Simulation summary

When antifluorite K2PdCl6 is calculated with r2SCAN with spin-orbit coupling, the valley splitting at the valence band maximum (r2SCAN) is 0.000 meV. When CdGaAlTe4 (I-4) is calculated with r2SCAN with spin-orbit coupling, the valley splitting at the valence band maximum (r2SCAN) is 0.000 meV. We ran r2SCAN with spin-orbit coupling on cubic Li1 Pd1 Tl1 Zr1 (#216) and found that its valley splitting at the valence band maximum (r2SCAN) is 12 meV. We ran r2SCAN with spin-orbit coupling on tetragonal Hg1 I4 K2 (#115) and found that its valley splitting at the valence band maximum (r2SCAN) is 0.000 meV.